HSE06 gives a B-vacancy complex in diamond-cubic Ge (remark: another spin is within 0.1 eV) a net spin moment (charge -1) of 0 μB.

r2SCAN+U gives BaMnMo$_2$O$_8$ (R$\bar{3}$) an energy above hull of 81 meV/atom and a density of 4.79 g/cm³.

r²SCAN predicts that Ag$_2$HfF$_7$ (C2/c) has an electron mass (at 3° from a) of 2.0 m_e, an electron mass (along b) of 11 m_e and an electron mass (at 3° from the normal to the ab plane) of 34 m_e.

r2SCAN and r2SCAN+rVV10 gives Ag$_2$HgSiSe$_3$S (Cm) (remark: signs depend on the cell's orientation) an electrons' part of the Pockels coefficient (r11) of 4.12 pm/V, an electrons' part of the Pockels coefficient (r51) of 2.34 pm/V, an electrons' part of the Pockels coefficient (r13) of 2.29 pm/V, an electrons' part of the Pockels coefficient (r31) of 4.46 pm/V, an electrons' part of the Pockels coefficient (r53) of 4.32 pm/V and an electrons' part of the Pockels coefficient (r23) of -1.56 pm/V.

PBEsol predicts that SrZnSn (P6$_3$/mmc) has a density of states within about 0.2 eV of the Fermi level of 0.264 states/eV per atom, a shear modulus (Hill average) of 31.37 GPa, a Young's modulus (Hill average) of 75.52 GPa, a Poisson's ratio (Hill average) of 0.204, a longitudinal speed of sound in a polycrystal of 3.900 km/s and a transverse speed of sound in a polycrystal of 2.378 km/s.

r²SCAN predicts that Mn$_2$Pd$_4$GaSb (R$\bar{3}$m) has an elastic constant (C11) of 209 GPa, an elastic constant (C12) of 117 GPa, an elastic constant (C13) of 93.6 GPa, an elastic constant (C33) of 206 GPa, an elastic constant (C44) of 23.3 GPa and an elastic constant (C14) of -29.7 GPa.

r²SCAN gives Co$_6$Ni$_5$Rh (Cmmm) a magnetic moment of 1.32 μB/atom.

HSE06 with spin–orbit coupling gives positive charge carriers (holes) in Ba$_3$Sc$_2$S$_6$ (I4/mmm) a Seebeck coefficient at 600 K (doping 1e+18 per cm³) of 547 μV/K, a Seebeck coefficient at 600 K (doping 1e+19 per cm³) of 350 μV/K, a Seebeck coefficient at 600 K (doping 1e+20 per cm³) of 160 μV/K and a Seebeck coefficient at 600 K (doping 1e+21 per cm³) of 54 μV/K.

r²SCAN predicts that GdAu3O6 (R-3) (remark: the magnetic order is undecided) has a largest atomic moment of 6.88 μB, a magnetisation of 0.62 T and a lead of parallel spins over the best other order of 0.0 meV per magnetic atom.

r²SCAN gives RuCu$_3$Al$_6$ (P3m1) (+3.6% shear strain between [1-100] and [0001]) a density of states within about 0.2 eV of the Fermi level of 0.195 states/eV per atom, an energy relative to the unstrained cell of 4.715 meV/atom and a shear stress of 2.797 GPa.

r²SCAN predicts that CaCuSi (P6$_3$/mmc) has an interband ε2 (0.5 eV) of 6.0, an interband ε2 (0.75 eV) of 5.5, an interband ε2 (1 eV) of 21, an interband ε2 (1.25 eV) of 24, an interband ε2 (1.5 eV) of 20 and an interband ε2 (2 eV) of 12.

r2SCAN+U gives WMoO$_4$ (Cmmm) an energy above hull of 0.0 meV/atom and a density of 8.08 g/cm³.

r2SCAN+rVV10 gives hexagonal TaB$_2$(0001)/hexagonal GaN(10$\bar{1}$0) a shortest distance across of 2.07 Å and an interface dipole of 0.55 eV.

r2SCAN+U+rVV10 gives FeAmI$_6$ (C2/m) an electrons per atom (filled shells, Fe 3d) of 6.3, a band centre from the Fermi level (filled shells, Fe 3d) of -4.59 eV, an electrons per atom (filled shells, Am 6d) of 2.3, an electrons per atom (filled shells, Am 5f) of 6.4, a band centre from the Fermi level (filled shells, Am 5f) of -1.13 eV and an electrons per atom (filled shells, I 5p) of 5.2.

r2SCAN+rVV10 predicts that Rb$_3$InBi$_2$ (Ibam) has a nearest neighbours (In–Bi) of 3.00 Å and a nearest neighbours (Rb–Bi) of 3.66 Å.

r2SCAN+rVV10 predicts that Fr$_2$AgCl$_4$ (P4/mmm) has a sizes of spin moments (with spin-orbit coupling, Ag) of 0.37 μB.

r2SCAN with HSE06 band edges gives N at the S position in Cd$_3$ZnS$_4$ (P$\bar{4}$3m) an emission width at 300 K (electron capture at charge 0) of 0.33 eV.

PBEsol predicts that RuSn$_4$P$_4$ (P1) (remark: without LO-TO splitting) has a highest zone-center phonon of 367 cm-1.

r²SCAN predicts that CaMg$_2$Pd$_2$Ge$_2$ (R$\bar{3}$m) has a formation energy of -0.59 eV/atom.

r2SCAN+rVV10 gives Nb(110) on NaCl(001) (rock salt structure) (remark: this method failed a lab check: a work of adhesion's change between two substrates) a work of separation of 0.40 J/m², a work of adhesion (at most twice the metal's surface energy) of 0.40 J/m² and a contact angle of 147 degrees.

r2SCAN+rVV10 gives Rb6HCl2F3 (C2/m) an energy above hull of 33 meV/atom, a cohesive energy of 3.28 eV/atom and a density of 3.33 g/cm³.

PBEsol predicts that Pb$_3$GeO$_8$ (P2) (-4.5% biaxial strain in the (001) plane, other dimensions held) (remark: doubtful: the gap is so narrow that the bands may be crossed or inverted) has a calculated band gap of 0.06 eV.

r²SCAN predicts that YAg$_2$ScS$_4$ (P2/m) has a mean Bader charge (Ag) of 0.52 e, a mean Bader charge (Y) of 2.02 e, a mean Bader charge (Sc) of 1.89 e and a mean Bader charge (S) of -1.23 e.

PBEsol predicts that Co$_2$Al (P6$_3$/mmc) has a magnetic moment of 0.65 μB/atom.

r2SCAN shifted to the HSE06 gap predicts that Li$_2$EuGeSe$_3$S (Cm) has a calculated onset above band gap of 0.09 eV, an onset of direct absorption at 10 per μm of 2.74 eV, a direct absorption at 589 nm of 3.6 per μm and an efficiency of an ideal solar cell 0.5 μm thick by direct absorption of 20.9 %.

HSE06 gives ZrIrCoAl (F-43m) a magnetic moment of 0.25 μB/atom.

r²SCAN gives Sr2Au4Zn3Ga (P-4m2) a unscreened plasma energy of free electrons of 4.66 eV, a least unscreened plasma energy over polarisations of 3.46 eV, a lowest plasmon of 8.54 eV, a plasmonic quality −ε1/ε2 at 633 nm of 0.78, a sunlight absorbed by an opaque piece of 27 % and a daylight through a 10 nm film of 27 %.

r²SCAN predicts that CaMg$_4$Ir (Pmma) has an elastic constant (C11) of 61.8 GPa, an elastic constant (C12) of 34.7 GPa, an elastic constant (C13) of 30.8 GPa, an elastic constant (C22) of 81.2 GPa, an elastic constant (C23) of 31.1 GPa and an elastic constant (C33) of 71.2 GPa.

HSE06 predicts that Mg$_3$Zn$_5$Se$_4$Te$_4$ (Pm) has a calculated widest gap near the Fermi level of 2.048 eV and a calculated gap between filled and empty levels of 2.048 eV.

r²SCAN predicts that VCu$_3$ (P4/mmm) has a volume of 11.9 Å³/atom.

r²SCAN predicts that BaLaAu$_{10}$ (Pmmm) has a volume of 21.7 Å³/atom.

HSE06 with spin–orbit coupling predicts that positive charge carriers (holes) in Al$_4$SiO$_8$ (C2/m) (remark: The holes are so heavy that they may hop rather than move in bands, which the calculation assumes) has a Seebeck coefficient at 900 K (doping 1e+18 per cm³) of 803 μV/K, a Seebeck coefficient at 900 K (doping 1e+19 per cm³) of 604 μV/K, a Seebeck coefficient at 900 K (doping 1e+20 per cm³) of 406 μV/K and a Seebeck coefficient at 900 K (doping 1e+21 per cm³) of 208 μV/K.